| Formula | Symmetry | Theory | Result |
|---|---|---|---|
| TiV4Mo | P21/m | r2SCAN | volume of the conventional unit cell (12 atoms) 175.6 Å³ |
| GaAu$_4$Ca$_5$ | P4/mmm | SevenNet-0 (machine-learned potential) | volume of the conventional unit cell 245.3 Å³; number of atoms in the cell 10; volume per atom 24.53 Å³ |
| Ru$_2$Nb$_2$CN$_2$ | Imm2 | SG4 | volume of the conventional unit cell (Z = 2) 154.3 Å³; volume per atom 11.02 Å³ |
| AgAuCa$_4$N$_2$ | Amm2 | PBEsol | volume of the conventional unit cell (16 atoms) 309.6 Å³; volume per atom 19.35 Å³ |
| Ga$_4$In$_2$Se$_3$S$_3$ | Cm | r2SCAN+D3(BJ) | volume of the conventional unit cell (Z = 2) 590.2 Å³ |
| CrBaTe$_2$ | Cmcm | r2SCAN+rVV10 | volume of the conventional unit cell 579.5 Å³; number of formula units Z 4 |
| SiTe$_2$ (silicon ditelluride) | Ibam | rev-vdW-DF2 | volume of the conventional unit cell 403.2 Å³; number of formula units Z 4 |
| K₂ZnH₂Br₂ | P4/mmm | PBE+D3(BJ) | volume of the conventional unit cell 159.4 Å³; number of atoms in the cell 7 |